| crystal | symmetry | method | VRH shear modulus G [GPa] | VRH-averaged elastic modulus E [GPa] | elastic tensor component C11 [GPa] | elastic tensor component C12 [GPa] | elastic tensor component C13 [GPa] | elastic tensor component C33 [GPa] |
|---|---|---|---|---|---|---|---|---|
| BaZnOSe | P3m1 | PET-MAD-S 1.6 (machine-learned potential) | 23.42 | 61.67 | 99.52 | 44.79 | 37.73 | 73.00 |